Simulation summary

| crystal | space group | experiment | theory | isochoric molar heat capacity at 50 K [J/(mol K)] | isochoric molar heat capacity at 100 K [J/(mol K)] | isochoric molar heat capacity at 200 K [J/(mol K)] | isochoric molar heat capacity at 298 K [J/(mol K)] | isochoric molar heat capacity at 600 K [J/(mol K)] | isochoric molar heat capacity at 1000 K [J/(mol K)] |
|---|---|---|---|---|---|---|---|---|---|
| ThCr2Si2-type SrRh₂As₂ | - | - | r²SCAN | 43.5 | 85.5 | 112.0 | 118.5 | 123.0 | 124.0 |
| Co₂FeGeO₆ | R3 | - | r²SCAN+U | 13 | 55 | 135 | 181 | 228 | 241 |
| KYS₂ | R-3m | - | r²SCAN+rVV10 | 23.2 | 58.8 | 85.6 | 92.8 | 98.0 | 99.2 |
| ice XI (water) (H2O) | - | H2O (ice, P63/mmc): heat capacity = 36.96 J/(mol K) (273 K) | r²SCAN+rVV10 | 6.9 | 13.5 | 22.8 | 30.0 | 44.7 | 55.2 |
| SmCrO4 | I4122 | - | r²SCAN+U | 19.2 | 53.4 | 93.0 | 112.8 | 136.8 | 144.6 |
| BaCrS₂ | P4/nmm | - | r²SCAN | 31.6 | 62.0 | 86.0 | 93.2 | 98.0 | 99.2 |
| Cu₆WSiS₈ | P6₃mc | - | r²SCAN | 93 | 202 | 314 | 354 | 387 | 395 |
| Cu₂MgSiSe₃S | Cm | - | r²SCAN | 58.4 | 114.4 | 164.8 | 181.6 | 194.4 | 197.6 |
| TiTa(PO₄)₃ | R3c | - | r²SCAN | 42 | 107 | 207 | 270 | 362 | 398 |
| tristrontium aluminate (Sr3Al2O6) | I4/mmm | Sr3Al2O6 (Pa-3): heat capacity = 209.15 J/(mol K) (298 K) | r²SCAN | 26 | 86 | 170 | 213 | 256 | 267 |
| Zn₄P₆N₁₂Te | I-43m | - | r²SCAN | 44 | 126 | 255 | 345 | 483 | 536 |
| ε-bismuth(III) oxide (Bi2O3) | Pccn | Bi2O3 (P21/c): heat capacity = 118 J/(mol K) | r²SCAN | 33.0 | 58.5 | 88.5 | 104.0 | 118.5 | 122.5 |
| La4Rh3 | I-43d | - | r²SCAN | 114.8 | 155.4 | 169.4 | 172.2 | 174.3 | 174.3 |
| CaAl₆(SO₄)₄(OH)₁₂ | R-3m | - | r²SCAN+rVV10 | 61 | 209 | 495 | 688 | 984 | 1107 |
| Ba₂Mn₂Bi₂O | P6₃/mmc | - | r²SCAN+rVV10 | 79.1 | 126.7 | 156.1 | 165.2 | 172.2 | 173.6 |
| Bi₂PdO₄ | P4/ncc | - | r²SCAN | 38.5 | 74.2 | 121.1 | 144.2 | 165.9 | 171.5 |
| MgNiSiO4 | Pnma | - | r²SCAN+U | 8.4 | 37.1 | 88.9 | 119.0 | 155.4 | 167.3 |
| AgMg2AlTe4 | I-42m | - | r²SCAN+rVV10 | 83.2 | 133.6 | 175.2 | 188.0 | 196.8 | 198.4 |
| MnFeOTe | P2₁/m | - | r²SCAN | 29.2 | 55.2 | 79.6 | 88.8 | 96.8 | 98.8 |
| Zr3Al | Pm-3m | - | r²SCAN | 25.2 | 62.4 | 87.2 | 94.0 | 98.4 | 99.2 |
| B20 RuGe | P2₁3 | - | r²SCAN | 9.8 | 27.8 | 42.0 | 46.2 | 49.0 | 49.6 |
| La₃FeO₇ | Cmcm | - | r²SCAN+U | 46 | 106 | 190 | 229 | 262 | 270 |
| SrMg₂CrN₄ | Pmn2₁ | - | r²SCAN | 19.2 | 53.6 | 112.0 | 144.8 | 181.6 | 192.8 |
| Sr3UO6 | P21/c | - | r²SCAN | 50 | 111 | 181 | 211 | 238 | 245 |